Simulation summary

Formula & Space group & Functional & Result & observed \\
\hline
LiBr3 & R-3m & r2SCAN+rVV10 & crystal binding energy relative to isolated atoms 2.35 eV/atom; crystallographic density D$_{x}$ 3.71 g/cm3 & - \\
perovskite UBaS$_{3}$ & - & r2SCAN+rVV10 & crystal binding energy relative to isolated atoms 5.60 eV/atom; crystallographic density D$_{x}$ 5.58 g/cm3 & density = 5.6 g/cm³ (GdFeO3 type, X-ray density, X-ray powder diffraction) \\
B19 PtNb & - & r2SCAN meta-GGA & crystal binding energy relative to isolated atoms 6.75 eV/atom; crystallographic density D$_{x}$ 14.7 g/cm3; ΔH$_{f}$ (incl. SOC) -0.685 eV/atom & - \\
Np$_{3}$NaK$_{3}$Se$_{8}$ & No. 166 & r2SCAN+rVV10 & crystal binding energy relative to isolated atoms 4.25 eV/atom; crystallographic density D$_{x}$ 5.38 g/cm3; ΔH$_{f}$ (incl. SOC) -1.559 eV/atom & - \\
Nb3SeI3Br3Cl & P3m1 & r2SCAN+rVV10 & crystal binding energy relative to isolated atoms 4.03 eV/atom; crystallographic density D$_{x}$ 5.48 g/cm3; ΔH$_{f}$ (incl. SOC) -1.010 eV/atom & - \\